First-principles data

[r2SCAN] Zr₂MnZn₁₆ (R3m, rhombohedral): calculated band gap = 0.00 eV
[PBEsol+DMFT] Mn₃Pt₅ (P2/m, monoclinic): maximum long-time d-shell magnetic moment in the paramagnetic phase = 3.967 Bohr magnetons, maximum instantaneous local moment of a d shell = 4.069 Bohr magnetons
[r2SCAN+rVV10] LiAc₆Si₂S₁₄ (P3, trigonal): total magnetic moment per atom = 0.03 Bohr magnetons per atom
[r2SCAN] Rh₄Sn₃Te (Pm, monoclinic) (remark: metallic, and in good metals electrons carry most of the heat): Pugh's ductility index (B/G) = 2.23, longitudinal acoustic velocity = 4.72 km s⁻¹, transverse sound velocity = 2.50 km s⁻¹, Debye sound velocity v_D = 2.79 km s⁻¹, θ_D = 313 K, κ_ph,min = 0.77 W/m·K
[r2SCAN+rVV10] C₁₂H₈CaN₂O₆ (P2₁/c, monoclinic): mean atoms-in-molecules (AIM) charge on Ca = 1.68 e, mean atoms-in-molecules (AIM) charge on C = 0.44 e, mean atoms-in-molecules (AIM) charge on O = -1.10 e, mean atoms-in-molecules (AIM) charge on N = -0.70 e, mean atoms-in-molecules (AIM) charge on H = 0.13 e
[r2SCAN] ordered Mg₀.₅Zn₀.₅Ga₂ (Pmmm, orthorhombic): average volume per atom = 17.5 Å³ per atom
[r2SCAN] CaMg₆Ag₄ (P6̄m2, hexagonal): free-carrier plasma frequency = 5.45 eV, root mean square (RMS) electron velocity on the Fermi surface = 7.38 ×10⁵ m/s, interconnect figure of merit ρλ = 13.1 ×10⁻¹⁶ Ω m², smallest principal plasma frequency = 4.64 eV, maximum plasma frequency = 6.79 eV, ρλ along the most favorable axis = 9.34 ×10⁻¹⁶ Ω m²
[HSE06] (102) AgCuAl₂Te₄ surface (I4̄, tetragonal), terminated by AgCuAl₂Te₃ over Te, from the bulk band edges: surface ionization potential = 5.55 eV
[r2SCAN with HSE06 band edges] silver nitrate (R3c, rhombohedral), fluorine dopant on an oxygen site: no-phonon line energy for electron trapping by the defect in charge state 0 = 2.04 eV, reorganization energy for electron capture by the q = 0 defect = 0.62 eV, ⟨ħω⟩ (e⁻ capture, initial q = 0) = 56 meV, classical CC-diagram barrier to nonradiative electron trapping by a defect of charge 0 = 0.81 eV, PL peak position for radiative electron capture by the 0 charge state = 1.42 eV, 300 K emission peak width (FWHM) for capture of a CBM electron by the 0 charge state = 0.49 eV
[MACE-MPA-0 (machine-learned potential)] Ba₂IrZnN (P4/mmm, tetragonal), +2% uniaxial strain along [110], other dimensions held: frequency of the lowest Γ-point optical mode (negative values denote imaginary frequencies) = 12.51 1/cm
[r2SCAN] TiNbCo (Cmcm, orthorhombic): Fermi-level DOS projected onto Ti 3d orbitals (per eV per Ti atom) = 0.42, Fermi-level DOS projected onto Nb 4d orbitals (per eV per Nb atom) = 0.47, Fermi-level DOS projected onto Co 3d orbitals (per eV per Co atom) = 0.20
[r2SCAN] Ti in place of W at the interface of WSi2(110) on Si(001), 1.12×10¹⁴ per cm² (remark: another sort of site lies lower; an idealized interface; this method failed its lab check): Schottky barrier height for electrons = 0.58 eV, Schottky barrier height for holes = 0.20 eV
[r2SCAN+rVV10] (310) bcc sulfur hexafluoride surface (remark: perhaps lowered by a distortion): surface formation energy = 0.07 J m-2
[r2SCAN] Ni3Cu2Pb (P4/nmm) (remark: the magnetic order is undecided): largest site-resolved magnetic moment = 0.81 Bohr magnetons, saturation magnetization = 0.25 T, absolute value of the spin polarization at E_F = 42 %, FM stabilisation energy against the most favourable competing order = 1 meV per magnetic atom
[r2SCAN] Fe₂Co₂Ge (R3̄m, rhombohedral): incompressibility = 183 GPa
[r2SCAN+rVV10] (001) copper(II) triflate surface (P1̄, triclinic), terminated by 2 F over F, from the bulk band edges: surface ionization potential = 6.91 eV
[HSE06] C₁₂H₁₄BiBr₅N₂ (P2₁, monoclinic): calculated band gap = 2.27 eV
[r2SCAN shifted to the HSE06 gap] K₂CaNpF₈ (I4̄m2, tetragonal): direct absorption onset at α = 1 μm⁻¹ = 6.83 eV, calculated E_onset − E_g = 2.70 eV, direct absorption onset at α = 10 μm⁻¹ = 6.97 eV, direct absorption coefficient at 589 nm = 0.00 per μm, maximum theoretical PV efficiency for a 0.5-micrometer-thick absorber (direct absorption only) = 0.0 %
[r2SCAN+rVV10] Rb₂PbBr₄ (Pbam, orthorhombic): principal EFG component V_zz at the Rb site = -2.48 ×10²¹ V/m², EFG asymmetry parameter η at the Rb site = 0.88, Rb quadrupolar coupling constant C_Q (absolute value) = 8.02 MHz, highest Rb NQR frequency = 4.50 MHz, principal EFG component V_zz at the Pb site = -14.5 ×10²¹ V/m², EFG asymmetry parameter η at the Pb site = 0.65
[HSE06] Dy₂CuGe₄O₁₂ (P1̄, triclinic) (remark: 4f levels left out): calculated minimum direct band gap = 4.60 eV, calculated E_g (with SOC) = 4.28 eV
[r2SCAN+rVV10] RbHoTe₂ (R3̄m, rhombohedral): centre of gravity of the occupied Te 5p states with respect to the top of the valence band = -1.74 eV
[r2SCAN] SrBiF₇ (P2₁/m, monoclinic), at 300 K: lattice thermal conductivity κ_L in the a direction = 0.76 W/m·K, κ_L,b = 0.79 W/m·K, c-axis lattice thermal conductivity = 0.94 W/m·K
[r2SCAN] Mn₃Rh₄Al (Pmmm, orthorhombic): incompressibility = 185 GPa
[r2SCAN] HfTi₂N₄ (C2/c, monoclinic): heat of formation = -1.68 eV/atom